Simulation summary

Sc2TcAl (Fm-3m, cubic) by phonons alone in r²SCAN, at 300 K → mean free path of electrons at 300 K 8.3 nm
C49 hafnium disilicide by phonons alone in r²SCAN, at 300 K → mean free path of electrons at 300 K 14.2 nm
ordered Zr0.5Ti0.5N (P4/mmm, tetragonal) by phonons alone in PBEsol, at 300 K → mean free path of electrons at 300 K 3.5 nm
B2 CaCd (Pm-3m) by phonons alone in PBEsol, at 300 K → mean free path of electrons at 300 K 10.0 nm
HfAl2 (Fd-3m) by phonons alone in PBEsol, at 300 K → mean free path of electrons at 300 K 20.2 nm
PdBe5 (F-43m, cubic) by phonons alone in PBEsol, at 300 K → mean free path of electrons at 300 K 12.6 nm
niobium monohydride (I-4m2, tetragonal) by phonons alone in PBEsol, at 300 K → mean free path of electrons at 300 K 13.3 nm
SrLuS2 (R-3m, rhombohedral) by phonons alone in PBEsol, at 300 K → mean free path of electrons at 300 K 9.5 nm
Pd2AuIn (I4/mmm) by phonons alone in PBEsol, at 300 K → mean free path of electrons at 300 K 30.0 nm
Li3Ga2 (R-3m) by phonons alone in r²SCAN, at 300 K → mean free path of electrons at 300 K 12.8 nm
MgRh2Al (P4/mmm, tetragonal) by phonons alone in PBEsol, at 300 K → mean free path of electrons at 300 K 38.5 nm
BaPd2Al2 (I4/mmm) by phonons alone in PBEsol, at 300 K → mean free path of electrons at 300 K 8.5 nm